Li3ClI2 [Imm2] was studied in DFT (PBEsol), where its unit cell volume equals 329.0 Å³ and its number of atoms in the cell equals 12.

Within MACE-MPA-0 (machine-learned potential), In₃Ga₅P₅As₃ [No. 25] is found to have a unit cell volume of 384.1 Å³ and a number of formula units Z of 1.

BaSnTi₂O₆ [No. 8] was studied in DFT (r2SCAN), where its unit cell volume (Z = 2) equals 257.9 Å³.

Within PET-MAD-S 1.6+D3(BJ) (machine-learned potential), Ba2Ag5BiSe2S4 [C2/m] is found to have a unit cell volume (Z = 2) of 673.0 Å³.